DFT results

| Formula | Symmetry | Functional | Electron mean free path λ (300 K) [nm] |
|---|---|---|---|
| Ti5Ge2C3 | R-3m | phonons alone in PBEsol, at 300 K | 12.1 |
| SrMgIn3 | I-4m2 | phonons alone in PBEsol, at 300 K | 12.4 |
| TiV2C3 | P-3m1 | phonons alone in PBEsol, at 300 K | 3.3 |